First-principles data

Q: What does r²SCAN give for the Zr-Ni compound ZrNi<sub>5</sub> in Cmmm?
A: The volume of the conventional unit cell (Z = 2) is 144.4 Å³.

Q: What does MACE-MPA-0 (machine-learned potential) give for ScIn<sub>2</sub>AlO<sub>6</sub> (scandium indium aluminum oxide) in C2/m?
A: The volume of the conventional unit cell is 228.7 Å³ and the number of formula units Z is 2.

Task: estimate the GGA-PBE result for CdMg<sub>4</sub>SSe<sub>4</sub> in Imm2.
Answer: volume of the conventional unit cell (20 atoms) 533.2 Å³ and volume per atom 26.66 Å³

Task: estimate the GGA-PBE result for L10 MnPd in P4/mmm.
Answer: volume of the conventional unit cell (Z = 1) 29.66 Å³

Task: estimate the MACE-MPA-0 (a learned potential that was trained on PBE), at its own relaxed structure and not DFT's result for alpha-GeSe in Pnma.
Answer: volume of the conventional unit cell 195.6 Å³ and number of atoms in the cell 8

Q: What does GGA-PBEsol give for MnP-type ZrTe in Pnma?
A: The volume of the conventional unit cell (8 atoms) is 189.9 Å³ and the volume per atom is 23.73 Å³.

Q: What does SevenNet-0 (machine-learned potential) give for Hf<sub>2</sub>ZrTiN<sub>4</sub> (hafnium zirconium titanium nitride) in C2/m?
A: The volume of the conventional unit cell (16 atoms) is 182.3 Å³ and the volume per atom is 11.40 Å³.

Task: estimate the SevenNet-l3i5 (machine-learned potential) result for Al<sub>2</sub>Ga<sub>2</sub>GeO<sub>8</sub> in C2/m.
Answer: volume of the conventional unit cell 283.4 Å³, number of formula units Z 2 and volume per atom 10.90 Å³

Task: estimate the r²SCAN result for the Ni-Ga-Al compound Ni<sub>5</sub>GaAl<sub>2</sub> in Cmmm.
Answer: volume of the conventional unit cell (16 atoms) 181.9 Å³

Q: What does r²SCAN give for the Sr-Ag-Au compound SrAgAu<sub>4</sub> in P-6m2?
A: The volume of the conventional unit cell is 127.9 Å³ and the number of formula units Z is 1.

Task: estimate the r²SCAN result for HgSiN<sub>2</sub> in Pna2<sub>1</sub>.
Answer: volume of the conventional unit cell (Z = 4) 195.7 Å³

Q: What does r²SCAN give for Ta<sub>4</sub>Zr<sub>2</sub>C<sub>3</sub> (tantalum zirconium carbide) in P3m1?
A: The volume of the conventional unit cell is 132.9 Å³, the number of formula units Z is 1 and the volume per atom is 14.77 Å³.

Q: What does GGA-PBEsol give for alpha′-CoFe?
A: The volume of the conventional unit cell is 22.02 Å³, the number of atoms in the cell is 2 and the volume per atom is 11.01 Å³.

Q: What does GGA-PBEsol give for Ti3MoC4 in R-3m?
A: The volume of the conventional unit cell (hexagonal axes, 24 atoms) is 238.4 Å³ and the volume per atom is 9.932 Å³.

Task: estimate the revPBE result for 2H-Si<sub>0.5</sub>Ge<sub>0.5</sub>.
Answer: volume of the conventional unit cell 89.76 Å³ and number of atoms in the cell 4

Task: estimate the r2SCAN+rVV10 result for ordered Hg<sub>0.8</sub>Zn<sub>0.2</sub>Se in R3m.
Answer: volume of the conventional unit cell (hexagonal axes) 829.5 Å³ and number of atoms in the cell 30

Q: What does MACE-MPA-0 (machine-learned potential) give for IrCo2AgAl4 in C2?
A: The volume of the conventional unit cell (48 atoms) is 637.3 Å³.

Task: estimate the r²SCAN result for the Nb-Rh-Pt compound Nb<sub>4</sub>Rh<sub>3</sub>Pt<sub>2</sub> in C2/m.
Answer: volume of the conventional unit cell (Z = 2) 282.8 Å³

Q: What does GFN1-xTB (tight binding) give for Ge<sub>5</sub>Si<sub>3</sub> in R3m?
A: The volume of the conventional unit cell (hexagonal axes) is 563.1 Å³ and the number of formula units Z is 3.

Q: What does MACE-MPA-0 (machine-learned potential) give for the Cr-Ga compound CrGa in Pm-3m?
A: The volume of the conventional unit cell is 29.01 Å³, the number of atoms in the cell is 2 and the volume per atom is 14.51 Å³.

Task: estimate the PBEsol+D3(BJ) result for t-BaSnF4.
Answer: volume of the conventional unit cell 195.7 Å³ and number of formula units Z 2

Q: What does r2SCAN+rVV10 give for MgY<sub>2</sub>GeO<sub>6</sub> in R-3?
A: The volume of the conventional unit cell (hexagonal axes) is 324.7 Å³ and the number of formula units Z is 3.

Q: What does r²SCAN give for the Cd-Pt-In compound CdPtIn in F-43m?
A: The volume of the conventional unit cell (Z = 4) is 261.1 Å³ and the volume per atom is 21.76 Å³.

Task: estimate the optB88-vdW result for Sn<sub>3</sub>Ge<sub>7</sub>Pb<sub>2</sub> in Cm.
Answer: volume of the conventional unit cell 725.5 Å³, number of formula units Z 2 and volume per atom 30.23 Å³